Computed values

formula, space group, theory, result
PtIrS4, C2/m, r2SCAN+rVV10, single-layer total magnetization 0.98 μB per formula unit; overall nucleus-to-nucleus thickness of the 2D sheet 2.49 angstrom; centre-to-centre layer separation in the crystal 4.79 angstrom; closest interlayer contact distance 3.13 angstrom
Mn2CrS6, C2/m, r2SCAN+rVV10, single-layer total magnetization 8.15 μB per formula unit; overall nucleus-to-nucleus thickness of the 2D sheet 2.72 angstrom; centre-to-centre layer separation in the crystal 5.64 angstrom; closest interlayer contact distance 3.52 angstrom
LiPu3Br8, R-3m, r2SCAN+rVV10, single-layer total magnetization 17 μB per formula unit; overall nucleus-to-nucleus thickness of the 2D sheet 3.40 angstrom; layer strain upon isolation from the bulk -0.9 %; centre-to-centre layer separation in the crystal 6.18 angstrom; closest interlayer contact distance 3.81 angstrom